monoclinic Ga2Sr3As4 (C2/m) / r2SCAN+rVV10 / energy above the ground-state hull 61 meV atom⁻¹ / cohesive energy 3.68 eV atom⁻¹ / density of states at the Fermi level 0.06 per eV per atom / Sommerfeld constant without mass enhancement 1.17 mJ/(mol K²) / mass density 4.92 g cm⁻³; vs experiment: Ga2Sr3As4 (C2/c): density 4.847 g/cm³ (single crystal, 200 K, calculated from X-ray cell)
hexagonal WBa3N3 (P6_3/m) / r2SCAN+rVV10 / energy above the ground-state hull 31 meV atom⁻¹ / cohesive energy 5.19 eV atom⁻¹ / density of states at the Fermi level 0.14 per eV per atom / Sommerfeld constant without mass enhancement 2.24 mJ/(mol K²) / mass density 6.28 g cm⁻³ / DFT+SOC formation energy -0.980 eV atom⁻¹
orthorhombic PdMg3Ca (Pnma) / r2SCAN meta-GGA / energy above the ground-state hull 14 meV atom⁻¹ / cohesive energy 2.64 eV atom⁻¹ / density of states at the Fermi level 0.48 per eV per atom / Sommerfeld constant without mass enhancement 5.60 mJ/(mol K²) / mass density 3.08 g cm⁻³
hexagonal Ga3Cu2Ca (P6/mmm) / DFT (PBEsol) / wavenumber of the lowest-lying optical phonon at the Brillouin zone centre (negative if imaginary) 67.29 cm^-1 / mean linear thermal expansivity at room temperature 18.72 ×10⁻⁶ K⁻¹ / linear thermal expansion coefficient perpendicular to the c axis at room temperature 20.64 ×10⁻⁶ K⁻¹ / linear thermal expansion coefficient parallel to the c axis at room temperature 14.89 ×10⁻⁶ K⁻¹ / average Grüneisen parameter at room temperature 1.956 / constant-pressure heat capacity at room temperature 148.92 J/(mol K)
tetragonal GaInAg2Te4 (I-4) / r2SCAN+rVV10 / vib. entropy (50 K) 80.0 J/(mol K) / vib. entropy (100 K) 171.2 J/(mol K) / vib. entropy (200 K) 292.8 J/(mol K) / vib. entropy (298 K) 368.8 J/(mol K) / vib. entropy (600 K) 506.4 J/(mol K) / vib. entropy (1000 K) 607.2 J/(mol K)
tetragonal PtRu3GeSi3 (P4mm) / PBEsol+DMFT / electronic specific heat coefficient 8.088 mJ/(mol K²)
tetragonal AuPt2W (P4/mmm) / r2SCAN meta-GGA / energy above the ground-state hull 49 meV atom⁻¹ / cohesive energy 5.90 eV atom⁻¹ / density of states at the Fermi level 0.48 per eV per atom / Sommerfeld constant without mass enhancement 4.56 mJ/(mol K²) / mass density 20.14 g cm⁻³ / DFT+SOC formation energy -0.193 eV atom⁻¹
tetragonal CdAu2SiTe4 (I-42m) / r2SCAN meta-GGA / wavenumber of the lowest-lying optical phonon at the Brillouin zone centre (negative if imaginary) 11.76 cm^-1 / mean linear thermal expansivity at room temperature 7.152 ×10⁻⁶ K⁻¹ / average Grüneisen parameter at room temperature 0.872 / constant-pressure heat capacity at room temperature 192.96 J/(mol K) / S(298.15 K) 385.52 J/(mol K)
tetragonal GaZnCa6 (I4/mmm) / r2SCAN meta-GGA / energy above the ground-state hull 27 meV atom⁻¹ / cohesive energy 2.30 eV atom⁻¹ / density of states at the Fermi level 0.66 per eV per atom / Sommerfeld constant without mass enhancement 12.40 mJ/(mol K²) / mass density 2.35 g cm⁻³
monoclinic Au4Pd2Ba3 (C2/m) / r2SCAN meta-GGA / energy above the ground-state hull 24 meV atom⁻¹ / cohesive energy 3.85 eV atom⁻¹ / density of states at the Fermi level 0.33 per eV per atom / Sommerfeld constant without mass enhancement 6.93 mJ/(mol K²) / mass density 9.43 g cm⁻³ / DFT+SOC formation energy -0.725 eV atom⁻¹
orthorhombic Ga3S4 (Pnnm) / PET-MAD, harmonic, on a structure that the potential relaxed and DFT didn't / upper edge divided by lower edge of the lowest-frequency gap in the phonon spectrum computed with a machine-learning force field (1 without a gap) 1.3 / zero-point vibrational energy (ZPVE) from a machine-learning interatomic potential 41.1 meV atom⁻¹ / harmonic lattice entropy at 298 K from ML force field phonons 206.5 J/(mol K)
orthorhombic CoNi2AgF8 (Cmmm) / r2SCAN+U / vib. entropy (50 K) 22 J/(mol K) / vib. entropy (100 K) 79 J/(mol K) / vib. entropy (200 K) 203 J/(mol K) / vib. entropy (298 K) 299 J/(mol K) / vib. entropy (600 K) 492 J/(mol K) / vib. entropy (1000 K) 642 J/(mol K)